Crystal  Symmetry  System  Method  Result
sodalite-type Al6Cd4O12Te  -  -  Boltzmann equation in r2SCAN  r2SCAN average phonon linewidth-to-frequency ratio at 300 K 1.3 %
Ca4GdSe5  I4/m  temperature: 300  Boltzmann equation in r2SCAN  r2SCAN average phonon linewidth-to-frequency ratio at 300 K 0.7 %
YTa7O19  P-6c2  temperature: 300  Boltzmann equation in r2SCAN  r2SCAN average phonon linewidth-to-frequency ratio at 300 K 4.8 %; relative coherence contribution to the lattice thermal conductivity at 300 K (BTE, r2SCAN) 32.70 %